First-principles data

| formula | symmetry | method | result |
|---|---|---|---|
| tetragonal intermetallic Ca2NiPd3Ga4 | P-4m2 | r2SCAN | ħω_p 4.72 eV; vF,rms 5.27 ×10⁵ m/s; resistivity–mean free path product (ρλ) 12.8 ×10⁻¹⁶ Ω m²; smallest intraband plasma frequency 4.17 eV; largest principal plasma frequency 4.98 eV; ρλ product along the best axis 10.8 ×10⁻¹⁶ Ω m² |
| monoclinic intermetallic La4CoBi | C2/c | r2SCAN | ħω_p 1.95 eV; vF,rms 2.55 ×10⁵ m/s; resistivity–mean free path product (ρλ) 35.2 ×10⁻¹⁶ Ω m²; smallest intraband plasma frequency 1.42 eV; largest principal plasma frequency 2.39 eV; ρλ product along the best axis 26.0 ×10⁻¹⁶ Ω m² |
| orthorhombic intermetallic Ca3In11 | Immm | r2SCAN | ħω_p 4.50 eV; vF,rms 7.57 ×10⁵ m/s; resistivity–mean free path product (ρλ) 20.0 ×10⁻¹⁶ Ω m²; smallest intraband plasma frequency 4.28 eV; largest principal plasma frequency 4.82 eV; ρλ product along the best axis 17.3 ×10⁻¹⁶ Ω m² |
| rhombohedral intermetallic Ba3Pd7Sn2 | R-3m | r2SCAN | ħω_p 3.18 eV; vF,rms 4.78 ×10⁵ m/s; resistivity–mean free path product (ρλ) 23.9 ×10⁻¹⁶ Ω m²; smallest intraband plasma frequency 2.58 eV; largest principal plasma frequency 4.13 eV; ρλ product along the best axis 15.4 ×10⁻¹⁶ Ω m² |
| monoclinic CuSbSe2 | Pm | r²SCAN+rVV10 | ħω_p 0.41 eV; vF,rms 2.91 ×10⁵ m/s; smallest intraband plasma frequency 0.27 eV; largest principal plasma frequency 0.50 eV; ρλ product along the best axis 663 ×10⁻¹⁶ Ω m² |
| Mg5Au3In | P63/mcm | r2SCAN | ħω_p 5.63 eV; vF,rms 9.30 ×10⁵ m/s; resistivity–mean free path product (ρλ) 15.5 ×10⁻¹⁶ Ω m²; smallest intraband plasma frequency 5.44 eV; largest principal plasma frequency 5.73 eV; ρλ product along the best axis 15.2 ×10⁻¹⁶ Ω m² |
| tetragonal copper iron sulfide Cu3FeS4 | I-42m | r2SCAN | ħω_p 3.44 eV; vF,rms 4.16 ×10⁵ m/s; resistivity–mean free path product (ρλ) 19.7 ×10⁻¹⁶ Ω m²; smallest intraband plasma frequency 3.38 eV; largest principal plasma frequency 3.55 eV; ρλ product along the best axis 19.4 ×10⁻¹⁶ Ω m² |
| BaMg2In2 | P4/mmm | r2SCAN | ħω_p 4.61 eV; vF,rms 7.35 ×10⁵ m/s; resistivity–mean free path product (ρλ) 17.6 ×10⁻¹⁶ Ω m²; smallest intraband plasma frequency 4.38 eV; largest principal plasma frequency 5.04 eV; ρλ product along the best axis 17.0 ×10⁻¹⁶ Ω m² |